rhodium monotelluride (P63/mmc) | DFT-PBE | conventional cell volume (4 atoms): 82.39 Å³ | volume per atom: 20.60 Å³
K2AgRhCl6 (P21/c) | HSEsol | unit cell volume (20 atoms): 472.4 Å³
Ti4CoAl7 (Pmmm) | DFT-PBEsol (remark: not the ground state) | unit cell volume: 181.5 Å³ | number of formula units Z: 1 | volume per atom: 15.13 Å³
SnGe (P63mc) | PET-MAD-S 1.6 (machine-learned potential) | volume of the conventional unit cell: 116.2 Å³ | number of atoms in the cell: 4
rubidium auride (P63/mmc) | DFT (r2SCAN) | cell volume (4 atoms): 148.2 Å³ | volume per atom: 37.05 Å³
Rb3NiPd2F9 (P-3m1) | PBE+U | unit cell volume (15 atoms): 237.2 Å³ | volume per atom: 15.81 Å³
CdZnS2 (P3m1) | DFT-PBE | volume of the unit cell: 93.11 Å³ | number of atoms in the cell: 4
Sb4Se3 (Pnma) | rVV10 | unit cell volume: 919.1 Å³ | number of formula units Z: 4 | volume per atom: 32.82 Å³
wolframite-type gallium tantalate | DFT-PBEsol | unit cell volume (12 atoms): 127.3 Å³ | volume per atom: 10.61 Å³
PbCd2S3 (P3m1) | MACE-MPA-0 (machine-learned potential) | cell volume (6 atoms): 174.7 Å³
TbPd3PtCd3 (R-3m) | DFT (r2SCAN) | unit cell volume (hexagonal axes, Z = 3): 429.6 Å³
Al4AsN3 (P-43m) | DFT (LDA) | cell volume (8 atoms): 101.9 Å³